{"formula": "TlIn(OH)4", "sg": "C2", "xc": "PBEsol", "mass density [g/cm³]": 5.55}